ZrSe$_{2}$ (zirconium diselenide) (R$\bar{3}$m, rhombohedral) | r2SCAN+rVV10 shifted to the HSE06 gap | computed onset above band gap: 0.94 eV | onset of direct absorption at 10 per μm: 1.98 eV | direct absorption at 589 nm: 13 per μm | efficiency of an ideal solar cell 0.5 μm thick by direct absorption: 10.0 %
Sc$_{3}$Hf$_{2}$TiN$_{6}$ (C2/m, monoclinic) | r2SCAN | states at Fermi level with spin-orbit coupling: 0.27 per eV per atom | cohesive energy with spin-orbit coupling: 6.88 eV/atom
Ta$_{3}$NbRu$_{3}$Co (Amm2, orthorhombic), strained +4.5% in shear between [100] and [001] | PBEsol (remark: doubtful: the average over energy may be far from the value at the Fermi level itself, and can even change the other way) | density of states within about 0.2 eV of the Fermi level: 0.929 states/eV per atom
SiO$_{2}$-Na$_{2}$O-BaO glass (14.6 mol% BaO and 12.4 mol% Na$_{2}$O, balance SiO$_{2}$) | r2SCAN+rVV10 (remark: a learned potential made the glass) | Cahill-Pohl minimum thermal conductivity at 300 K: 0.83 W/(m K) | Cahill-Pohl minimum thermal conductivity at high temperature: 0.90 W/(m K) | longitudinal speed of sound: 4.55 km/s | transverse speed of sound: 2.67 km/s
PbZrO3 (Imma), holes | r2SCAN + spin-orbit coupling | Seebeck coefficient at 600 K (doping 1e+18 per cm³): 646 μV/K | Seebeck coefficient at 600 K (doping 1e+19 per cm³): 449 μV/K | Seebeck coefficient at 600 K (doping 1e+20 per cm³): 260 μV/K | Seebeck coefficient at 600 K (doping 1e+21 per cm³): 111 μV/K
Ba$_{3}$Ti$_{2}$O$_{6}$ (I4/mmm, tetragonal) | r2SCAN | highest phonon energy: 77 meV
Zn$_{4}$S$_{3}$Se (Amm2, orthorhombic) | DD-RSH-CAM | computed smallest direct gap: 3.552 eV
NiAg3In2 (P2/m) | PBEsol+DMFT | largest lasting moment of a d shell in the paramagnet: 0.092 μB | largest instantaneous moment of a d shell: 0.945 μB | mass enhancement of the quasiparticles: 1.230
ErMoO4Cl (C2/m), O vacancy, site 4i at 0.46 0 0.2 | r2SCAN with HSE06 band edges (remark: further charges may be stable) | zero phonon line (hole capture at charge +1): 2.38 eV | relaxation energy (hole capture at charge +1): 1.24 eV | mean phonon energy (hole capture at charge +1): 63 meV | lower bound on the Huang Rhys factor (hole capture at charge +1): 19.5 | classical barrier to nonradiative capture (hole capture at charge +1): 0.27 eV | emission peak if radiative (hole capture at charge +1): 1.15 eV
Si$_{0.7}$Ca$_{0.3}$O$_{1.26}$N$_{0.29}$ glass | r2SCAN (remark: a learned potential made the glass) | static dielectric constant: 7.82
C$_{6}$H$_{12}$MnN$_{8}$O$_{4}$ (P$\bar{1}$, triclinic) | r2SCAN+rVV10 and HSE06 | highest polar longitudinal frequency: 3328 cm-1
Sc2TaCo3 (Cmmm) | r2SCAN | interband ε2 (0.5 eV): 40 | interband ε2 (0.75 eV): 17 | interband ε2 (1 eV): 16 | interband ε2 (1.25 eV): 14 | interband ε2 (1.5 eV): 15 | interband ε2 (2 eV): 17